Compound & Space group & Method & Remark & Result \\
\hline
monoclinic Tl2CeP2S7 & P2_1/c, monoclinic & RPBE & it relaxed far from the starting structure & unit-cell volume (48 atoms) 1535 Å³ \\
tetragonal Pb2LaNbO6 & I4/m, tetragonal & r2SCAN+rVV10 & - & volume of the unit cell (20 atoms) 304.3 Å³; volume per atom 15.21 Å³ \\
trigonal Nb3Co8Zn & P3m1, trigonal & PET-OMat-S (machine-learned potential) & - & unit cell volume 149.7 Å³; number of formula units Z 1; volume per atom 12.48 Å³ \\
RuSbS & P21/c & optB88-vdW & - & unit cell volume (12 atoms) 231.6 Å³; volume per atom 19.30 Å³ \\
tetragonal NaHg2AlS4 & I-42m, tetragonal & r2SCAN & - & conventional cell volume 388.1 Å³; number of atoms in the cell 16 \\
orthorhombic Nb4AlGa & Cmmm, orthorhombic & LDA & - & volume of the unit cell 197.5 Å³; number of formula units Z 2; volume per atom 16.46 Å³ \\
AlHSe & Pnma & r2SCAN+rVV10 & - & unit cell volume (24 atoms) 437.0 Å³ \\
monoclinic Cd2HgSeTe2 & Cm, monoclinic & Stillinger-Weber (force field) & - & cell volume V 380.8 Å³; number of atoms in the cell 12 \\
hexagonal BaAuGe & P-6m2, hexagonal & PET-OMat-S (machine-learned potential) & - & cell volume V (3 atoms) 86.51 Å³; volume per atom 28.84 Å³ \\
orthorhombic RuNOF3 & Aea2, orthorhombic & optB86b-vdW & - & conventional cell volume (Z = 4) 326.6 Å³ \\
tetragonal Pb2HfTiO6 & P4/mmm, tetragonal & SevenNet-0 (machine-learned potential) & - & unit cell volume 135.0 Å³; number of atoms in the cell 10 \\
rhombohedral Ta2Nb2WSi5 & R-3m, rhombohedral & PBE & - & cell volume V (hexagonal axes, Z = 3) 503.1 Å³ \\
orthorhombic CaPt5As2 & Immm, orthorhombic & r2SCAN & - & unit cell volume 281.9 Å³; number of formula units Z 2 \\
trigonal BeZn3S3Se & P3m1, trigonal & PBEsol & - & cell volume V (Z = 1) 149.5 Å³ \\
rhombohedral Nb5C4S & R3m, rhombohedral & PBE & - & cell volume V (hexagonal axes) 802.2 Å³; number of atoms in the cell 60 \\
rock-salt CsF & - & PBE & - & cell volume V (8 atoms) 228.6 Å³; volume per atom 28.57 Å³ \\
triclinic TeS & P1, triclinic & r2SCAN & doubtful: it relaxed to a cell whose proportions differ from the given one's by over 8% & cell volume 184.6 Å³; number of formula units Z 3 \\
ScHfRuCo & F-43m & r2SCAN+rVV10 & - & conventional cell volume (16 atoms) 251.9 Å³ \\
Pb2SeTe & P3m1 & PET-OMat-S (machine-learned potential) & - & unit cell volume 163.7 Å³; number of atoms in the cell 4; volume per atom 40.92 Å³ \\
orthorhombic CaBi2 & Cmcm, orthorhombic & optB86b-vdW & - & unit-cell volume 365.0 Å³; number of atoms in the cell 12 \\
tetragonal Ti8Hg & I4/mmm, tetragonal & r2SCAN & - & unit cell volume (Z = 2) 315.2 Å³ \\
Th3Si4 & Immm & r2SCAN & - & unit-cell volume 317.0 Å³; number of formula units Z 2; volume per atom 22.64 Å³ \\
monoclinic Rb3K2BaBr6 & C2/m, monoclinic & r2SCAN+rVV10 & - & volume of the unit cell 921.1 Å³; number of formula units Z 2 \\
monoclinic Rb3Ta2AsS11 & Cc, monoclinic & HSEsol & - & unit cell volume 1778 Å³; number of atoms in the cell 68; volume per atom 26.14 Å³ \\